When PdV2 (Cmcm, orthorhombic) is calculated with PET-OMAD-S (machine-learned potential), the volume of the conventional unit cell (12 atoms) is 161.0 Å³.
When greenockite (cadmium monosulfide) is calculated with PBEsol, the volume of the conventional unit cell (4 atoms) is 99.27 Å³.
We ran PBE on Nb13Sb3 (Fm-3) and found that its volume of the conventional unit cell (Z = 4) is 1189 Å³.
We ran PBEsol on BaPbTe2 (R3m) and found that its volume of the conventional unit cell (hexagonal axes) is 451.3 Å³ and its number of formula units Z is 3.
We ran r2SCAN on Al5TaTi2 (I4/mmm, tetragonal) and found that its volume of the conventional unit cell (Z = 2) is 252.9 Å³ and its volume per atom is 15.81 Å³.
When Ba2Zn2SiN4 (C2/c) is calculated with r2SCAN, the volume of the conventional unit cell (36 atoms) is 547.2 Å³.
We ran rev-vdW-DF2 on Sn5MgO6 (P4mm, tetragonal) and found that its volume of the conventional unit cell (12 atoms) is 215.1 Å³.
When AlCs2H3F2 (Amm2, orthorhombic) is calculated with HSE06, the volume of the conventional unit cell is 330.8 Å³ and the number of formula units Z is 2.
When Ga2B2P3Sb (R3m) is calculated with PET-OMAD-S (machine-learned potential), the volume of the conventional unit cell (hexagonal axes, 24 atoms) is 413.8 Å³.
When GaInNSb (P3m1, trigonal) is calculated with PBEsol, the volume of the conventional unit cell (Z = 1) is 85.68 Å³ and the volume per atom is 21.42 Å³.
We ran r2SCAN+D3(BJ) on C10Br8N2 (P21/c, monoclinic) and found that its volume of the conventional unit cell is 831.6 Å³ and its number of atoms in the cell is 40.
We ran r2SCAN on Sc2SiGe (Pm) and found that its volume of the conventional unit cell is 74.39 Å³ and its number of formula units Z is 1.